{"compound": "Hf2Ti2BiSb", "space_group": "I4mm", "system": "(100) surface, 4.0 Å film", "method": "r2SCAN", "N(E) within ~0.2 eV of EF [states/eV per atom]": 1.085}
{"compound": "ZrNbP2", "space_group": "No. 187", "system": "under 5 GPa", "method": "PBEsol", "N(E) within ~0.2 eV of EF [states/eV per atom]": 0.614, "average vF [10⁵ m/s]": 3.657}